First-principles data

MgCo4P8O28 (P1, triclinic) / r²SCAN+U / ΔHf: -2.04 eV atom⁻¹
Al8IrLa2 (P4/mmm, tetragonal) / DFT (r2SCAN) / ΔHf: -0.50 eV atom⁻¹
Al8Mn4Er (I4/mmm, tetragonal) / DFT (r2SCAN) / ΔHf: -0.37 eV atom⁻¹
wurtz-stannite CdCu2SiS4 / DFT (r2SCAN) / ΔHf: -0.64 eV atom⁻¹
SiC (Pbca, orthorhombic) / hybrid DFT (HSE06) / ΔHf: -0.18 eV atom⁻¹ [experiment: SiC (3C, F-43m): formation enthalpy = -0.325 eV/atom (298 K)]
Au7Mn (I4/mmm, tetragonal) / DFT (r2SCAN) / ΔHf: -0.12 eV atom⁻¹
Na2LiBi3ZrS8 (C2/m) / DFT (PBEsol) / ΔHf: -0.94 eV atom⁻¹
wurtzite-derived Mg2PN3 / PET-MAD-S 1.6 (machine-learned potential) / ΔHf: -1.16 eV atom⁻¹
Al2B3P4As (R3m, rhombohedral) / SCAN (remark: doubtful: it includes the strain energy of another functional's geometry) / ΔHf: -0.29 eV atom⁻¹
GeHfO4 (P21/c, monoclinic) / DFT (r2SCAN) / ΔHf: -2.71 eV atom⁻¹
Cu9ZrSc2 (R-3m, rhombohedral) / DFT (r2SCAN) / ΔHf: -0.16 eV atom⁻¹
sternbergite (Fe2AgS3) / DFT (r2SCAN) / ΔHf: -0.50 eV atom⁻¹